Q: What does r2SCAN meta-GGA give for Ca2O8SrV2 [R-3] (calculated at 300 K)?
A: The lattice thermal conductivity is 1.8 W/(m K), the isotopically pure lattice thermal conductivity is 1.8 W/(m K), the lattice thermal conductivity in 100 nm grains is 1.6 W/(m K), the lattice thermal diffusivity is 0.73 mm²/s, the isochoric heat capacity is 2.42 MJ/(m³ K) and the heat capacity weighted anharmonic linewidth percent of frequency is 6.2.

Q: What does r2SCAN meta-GGA give for Be6GeO8 [P-42m] (temperature: 300)?
A: The lattice thermal conductivity in its best direction at 300 K by the Boltzmann equation in r2SCAN is 77.24 W/(m K), the mean lattice thermal conductivity with one isotope of each element at 300 K by the Boltzmann equation in r2SCAN is 74.55 W/(m K), the share of the heat-carrying phonons' scattering that is by four-phonon collisions at 300 K by the Boltzmann equation in r2SCAN is 1.8 %, the free path beyond which half of the heat is carried at 300 K by the Boltzmann equation in r2SCAN is 128.9 nm, the lattice thermal conductivity along a at 300 K by the Boltzmann equation in r2SCAN is 77.24 W/(m K) and the lattice thermal conductivity along b at 300 K by the Boltzmann equation in r2SCAN is 77.24 W/(m K).

Task: estimate the rMS-RPBEl result for YFe2Ga2C [P4/mmm].
Answer: density of states within about 0.2 eV of the Fermi level 0.508 states/eV per atom

Task: estimate the r2SCAN meta-GGA result for Ba2CuIn3 [Cm].
Answer: mean Bader charge (Ba) 1.16 e, mean Bader charge (Cu) -0.58 e and mean Bader charge (In) -0.58 e